- Sc7Ni2Te2 (Imm2): r²SCAN (remark: metallic, and in good metals electrons carry most of the heat) K/μ 1.96, P-wave velocity VP 5.20 km s⁻¹, speed of sound (transverse waves) 2.86 km s⁻¹, Debye-averaged speed of sound 3.19 km s⁻¹, Debye temperature (ΘD) 341 K, glass limit of κ_lat 0.78 W/m·K
- Pt9ScSn2 (P4/mmm, tetragonal): r²SCAN (remark: metallic, and in good metals electrons carry most of the heat) K/μ 2.93, P-wave velocity VP 4.28 km s⁻¹, speed of sound (transverse waves) 2.07 km s⁻¹, Debye-averaged speed of sound 2.33 km s⁻¹, Debye temperature (ΘD) 275 K, glass limit of κ_lat 0.74 W/m·K
- Se2Si (I-42d, tetragonal): r²SCAN+rVV10 K/μ 1.52, P-wave velocity VP 3.59 km s⁻¹, speed of sound (transverse waves) 2.13 km s⁻¹, Debye-averaged speed of sound 2.36 km s⁻¹, Debye temperature (ΘD) 238 K, glass limit of κ_lat 0.50 W/m·K
- La6PtZn5 (Cmmm, orthorhombic): r²SCAN (remark: metallic, and in good metals electrons carry most of the heat) K/μ 2.34, P-wave velocity VP 3.49 km s⁻¹, speed of sound (transverse waves) 1.82 km s⁻¹, Debye-averaged speed of sound 2.04 km s⁻¹, Debye temperature (ΘD) 205 K, glass limit of κ_lat 0.45 W/m·K
- As2MnRhSr (I-4m2, tetragonal): r²SCAN (remark: metallic, and in good metals electrons carry most of the heat) K/μ 2.30, P-wave velocity VP 4.10 km s⁻¹, speed of sound (transverse waves) 2.15 km s⁻¹, Debye-averaged speed of sound 2.40 km s⁻¹, Debye temperature (ΘD) 263 K, glass limit of κ_lat 0.63 W/m·K
- CoGaLa (P21/c, monoclinic): r²SCAN (remark: metallic, and in good metals electrons carry most of the heat) K/μ 2.39, P-wave velocity VP 3.92 km s⁻¹, speed of sound (transverse waves) 2.03 km s⁻¹, Debye-averaged speed of sound 2.28 km s⁻¹, Debye temperature (ΘD) 247 K, glass limit of κ_lat 0.59 W/m·K
- C12H8MnN6O5 (P-1, triclinic): r²SCAN+rVV10 K/μ 2.15, P-wave velocity VP 5.19 km s⁻¹, speed of sound (transverse waves) 2.78 km s⁻¹, Debye-averaged speed of sound 3.11 km s⁻¹, Debye temperature (ΘD) 432 K, glass limit of κ_lat 1.3 W/m·K
- AgAu6Ba12 (Im-3, cubic): r²SCAN (remark: metallic, and in good metals electrons carry most of the heat) K/μ 3.35, P-wave velocity VP 1.79 km s⁻¹, speed of sound (transverse waves) 0.83 km s⁻¹, Debye-averaged speed of sound 0.93 km s⁻¹, Debye temperature (ΘD) 79 K, glass limit of κ_lat 0.16 W/m·K
- C12H8CdN2O5 (P-1, triclinic): r²SCAN+rVV10 K/μ 2.59, P-wave velocity VP 4.67 km s⁻¹, speed of sound (transverse waves) 2.36 km s⁻¹, Debye-averaged speed of sound 2.65 km s⁻¹, Debye temperature (ΘD) 369 K, glass limit of κ_lat 1.1 W/m·K
- Cd5(AsO4)3Cl (P63/m): r²SCAN K/μ 3.03, P-wave velocity VP 4.84 km s⁻¹, speed of sound (transverse waves) 2.32 km s⁻¹, Debye-averaged speed of sound 2.61 km s⁻¹, Debye temperature (ΘD) 324 K, glass limit of κ_lat 0.92 W/m·K
- GaMgS4Sc (Imma, orthorhombic): r²SCAN K/μ 2.03, P-wave velocity VP 6.59 km s⁻¹, speed of sound (transverse waves) 3.59 km s⁻¹, Debye-averaged speed of sound 4.01 km s⁻¹, Debye temperature (ΘD) 438 K, glass limit of κ_lat 1.0 W/m·K
- Ge4Pt (P4/nbm, tetragonal): r²SCAN (remark: metallic, and in good metals electrons carry most of the heat) K/μ 2.89, P-wave velocity VP 3.76 km s⁻¹, speed of sound (transverse waves) 1.83 km s⁻¹, Debye-averaged speed of sound 2.06 km s⁻¹, Debye temperature (ΘD) 234 K, glass limit of κ_lat 0.60 W/m·K
- Sc3SiTe2 (C2/m, monoclinic): r²SCAN (remark: metallic, and in good metals electrons carry most of the heat) K/μ 1.56, P-wave velocity VP 5.17 km s⁻¹, speed of sound (transverse waves) 3.04 km s⁻¹, Debye-averaged speed of sound 3.37 km s⁻¹, Debye temperature (ΘD) 348 K, glass limit of κ_lat 0.75 W/m·K
- Cu2GeLa2Sn (P-6m2, hexagonal): r²SCAN (remark: metallic, and in good metals electrons carry most of the heat) K/μ 1.78, P-wave velocity VP 4.38 km s⁻¹, speed of sound (transverse waves) 2.48 km s⁻¹, Debye-averaged speed of sound 2.76 km s⁻¹, Debye temperature (ΘD) 286 K, glass limit of κ_lat 0.63 W/m·K
- InNi3S2Sn (R-3m, rhombohedral): r²SCAN (remark: metallic, and in good metals electrons carry most of the heat) K/μ 2.03, P-wave velocity VP 4.53 km s⁻¹, speed of sound (transverse waves) 2.47 km s⁻¹, Debye-averaged speed of sound 2.75 km s⁻¹, Debye temperature (ΘD) 325 K, glass limit of κ_lat 0.83 W/m·K
- Ir2TaZn (Pmmm, orthorhombic): r²SCAN (remark: metallic, and in good metals electrons carry most of the heat) K/μ 2.41, P-wave velocity VP 4.80 km s⁻¹, speed of sound (transverse waves) 2.48 km s⁻¹, Debye-averaged speed of sound 2.78 km s⁻¹, Debye temperature (ΘD) 337 K, glass limit of κ_lat 0.90 W/m·K
- YPdIn5 (P4/mmm): r²SCAN (remark: metallic, and in good metals electrons carry most of the heat) K/μ 2.48, P-wave velocity VP 3.73 km s⁻¹, speed of sound (transverse waves) 1.91 km s⁻¹, Debye-averaged speed of sound 2.14 km s⁻¹, Debye temperature (ΘD) 223 K, glass limit of κ_lat 0.51 W/m·K
- CoMoRh2 (Cmcm, orthorhombic): r²SCAN (remark: metallic, and in good metals electrons carry most of the heat) K/μ 2.12, P-wave velocity VP 6.14 km s⁻¹, speed of sound (transverse waves) 3.30 km s⁻¹, Debye-averaged speed of sound 3.68 km s⁻¹, Debye temperature (ΘD) 462 K, glass limit of κ_lat 1.3 W/m·K
- VPO4·2H2O (P21/c, monoclinic): r²SCAN+U K/μ 1.93, P-wave velocity VP 6.68 km s⁻¹, speed of sound (transverse waves) 3.70 km s⁻¹, Debye-averaged speed of sound 4.12 km s⁻¹, Debye temperature (ΘD) 581 K, glass limit of κ_lat 1.8 W/m·K
- Al2GaZr2 (Fdd2, orthorhombic): r²SCAN (remark: metallic, and in good metals electrons carry most of the heat) K/μ 1.50, P-wave velocity VP 6.30 km s⁻¹, speed of sound (transverse waves) 3.75 km s⁻¹, Debye-averaged speed of sound 4.15 km s⁻¹, Debye temperature (ΘD) 468 K, glass limit of κ_lat 1.1 W/m·K
- BiGaSe (P3m1, trigonal): r²SCAN+rVV10 (remark: metallic, and in good metals electrons carry most of the heat) K/μ 2.20, P-wave velocity VP 2.68 km s⁻¹, speed of sound (transverse waves) 1.43 km s⁻¹, Debye-averaged speed of sound 1.59 km s⁻¹, Debye temperature (ΘD) 156 K, glass limit of κ_lat 0.33 W/m·K
- Sr5Bi2OS (P4/mmm): r²SCAN+rVV10 K/μ 1.48, P-wave velocity VP 3.94 km s⁻¹, speed of sound (transverse waves) 2.35 km s⁻¹, Debye-averaged speed of sound 2.60 km s⁻¹, Debye temperature (ΘD) 247 K, glass limit of κ_lat 0.49 W/m·K
- CaP2Pt2Y (P-3m1, trigonal): r²SCAN (remark: metallic, and in good metals electrons carry most of the heat) K/μ 2.38, P-wave velocity VP 4.66 km s⁻¹, speed of sound (transverse waves) 2.42 km s⁻¹, Debye-averaged speed of sound 2.71 km s⁻¹, Debye temperature (ΘD) 300 K, glass limit of κ_lat 0.73 W/m·K
- ScPt5 (Cmmm): r²SCAN (remark: metallic, and in good metals electrons carry most of the heat) K/μ 2.73, P-wave velocity VP 4.36 km s⁻¹, speed of sound (transverse waves) 2.16 km s⁻¹, Debye-averaged speed of sound 2.43 km s⁻¹, Debye temperature (ΘD) 289 K, glass limit of κ_lat 0.77 W/m·K